Simulation summary

When AlIn3 in I4/mmm is calculated with r²SCAN (remark: doubtful: the cell and its end members may not have kept one structure), the mixing energy relative to In and Al in the I4/mmm structure is 142.6 meV per atom.

When ordered Al₀.₅In₀.₅ in P4/mmm is calculated with LDA (remark: doubtful: the cell and its end members may not have kept one structure), the mixing energy relative to In and Al in the I4/mmm structure is 167.6 meV per atom.